formula	symmetry	system	functional	remark	result
ordered Hf$_{0.5}$Zr$_{0.5}$O$_2$	Pc	nearest-neighbor Si$_{Hf}$–W$_{Hf}$ pair, alloy with ordered site occupancy	PBE0	some electrons of Si_Hf–W_Hf(-3) may be the host's own	metastable ε(3-/4-) − E$_v$ 5.75 eV
alpha-Al$_2$O$_3$	-	nearest-neighbor N$_{O}$–Y$_{Al}$ pair	PBE0	the host may rearrange around N_O–Y_Al(+3)	metastable ε(3+/2+) − E$_v$ 1.53 eV
monoclinic HfO$_2$	P2$_1$/c	nearest-neighbor Mg$_{Hf}$–Cu$_{i}$ pair	DFT-HSE06	-	metastable ε(-/2-) − E$_v$ 5.59 eV; metastable E$_c$ − ε(-/2-) 0.10 eV; metastable ε(2-/3-) − E$_v$ 5.08 eV; metastable E$_c$ − ε(2-/3-) 0.61 eV
wurtzite GaN	P6$_3$mc	nearest-neighbor Ca$_{Ga}$–Ca$_{Ga}$ pair	DFT-r2SCAN	the host may rearrange around Ca_Ga–Ca_Ga(+1)	metastable ε(+/0) − E$_v$ -0.17 eV
monoclinic ZrO$_2$	P2$_1$/c	nearest-neighbor Mg$_{Zr}$–Sr$_{Zr}$ pair	DFT-HSE06	the host may rearrange around Mg_Zr–Sr_Zr(0)	metastable acceptor ionization energy (0/-) 1.16 eV; metastable E$_c$ − ε(0/-) 4.05 eV
InGaZnO4	P2/m	Mg on Zn's site next to a vacancy of In, an ordered alloy	PBE0	the host may rearrange around Mg_Zn–v_In(0); Mg_Zn–v_In can rearrange into a lower defect	metastable acceptor ionization energy (0/-) 1.61 eV
HfSiO$_4$	I4$_1$/amd	nearest-neighbor P$_{Si}$–Y$_{Hf}$ pair	DFT-r2SCAN	some electrons of P_Si–Y_Hf(-4) may be the host's own; P_Si–Y_Hf(-4) may not be converged	metastable ε(3-/4-) − E$_v$ 5.35 eV
β-Si$_3$N$_4$	P6$_3$/m	nearest-neighbor Ge$_{Si}$–Hf$_{Si}$ pair	DFT-r2SCAN	-	metastable acceptor ionization energy (0/-) 4.04 eV; metastable ε(-/2-) − E$_v$ 3.33 eV